DFT-r2SCAN gives NiZn2 (Cmcm) an energy above the convex hull of 31 meV per atom, a cohesive energy of 2.72 eV/atom, a density of states at the Fermi energy of 0.29 per eV per atom, a Sommerfeld parameter γ from the bare DOS at E_F of 2.07 mJ/(mol K²) and a theoretical density of 8.56 g cm⁻³.

DFT-r2SCAN predicts that orthorhombic Ni₂VS₄ (Imma) has an energy above the convex hull of 19 meV per atom, a cohesive energy of 4.42 eV/atom, a density of states at the Fermi energy of 0.30 per eV per atom, a Sommerfeld parameter γ from the bare DOS at E_F of 5.04 mJ/(mol K²) and a theoretical density of 4.41 g cm⁻³.

DFT-r2SCAN gives Sc4Pd3Au (R-3m) an energy above the convex hull of 5 meV per atom, a cohesive energy of 4.87 eV/atom, a density of states at the Fermi energy of 0.62 per eV per atom, a Sommerfeld parameter γ from the bare DOS at E_F of 11.60 mJ/(mol K²), a theoretical density of 7.91 g cm⁻³ and a formation energy with SOC of -0.897 eV/atom.

DFT-r2SCAN predicts that CePaCo2P2 (P-3m1) has an energy above the convex hull of 14 meV per atom, a cohesive energy of 5.55 eV/atom, a density of states at the Fermi energy of 0.44 per eV per atom, a Sommerfeld parameter γ from the bare DOS at E_F of 6.24 mJ/(mol K²), a theoretical density of 8.99 g cm⁻³ and a formation energy with SOC of -1.136 eV/atom.

r²SCAN+U+rVV10 gives trigonal K₆Co₃Br₁₄ (P3) an energy above the convex hull of 66 meV per atom, a density of states at the Fermi energy of 0.51 per eV per atom, a Sommerfeld parameter γ from the bare DOS at E_F of 27.8 mJ/(mol K²) and a theoretical density of 3.46 g cm⁻³.

DFT-r2SCAN predicts that orthorhombic Hf₂ZrGe (Cmcm) has an energy above the convex hull of 54 meV per atom, a cohesive energy of 6.09 eV/atom, a density of states at the Fermi energy of 0.69 per eV per atom, a Sommerfeld parameter γ from the bare DOS at E_F of 6.48 mJ/(mol K²), a theoretical density of 10.44 g cm⁻³ and a formation energy with SOC of -0.520 eV/atom.

DFT-r2SCAN predicts that orthorhombic SrMnZr₂N₄ (Cmcm) has an energy above the convex hull of 2 meV per atom, a cohesive energy of 5.89 eV/atom, a density of states at the Fermi energy of 0.16 per eV per atom, a Sommerfeld parameter γ from the bare DOS at E_F of 3.04 mJ/(mol K²) and a theoretical density of 5.94 g cm⁻³.

DFT-r2SCAN gives VMoRh6 (P-6m2) an energy above the convex hull of 0.0 meV per atom, a cohesive energy of 5.71 eV/atom, a density of states at the Fermi energy of 0.62 per eV per atom, a Sommerfeld parameter γ from the bare DOS at E_F of 11.60 mJ/(mol K²) and a theoretical density of 11.57 g cm⁻³.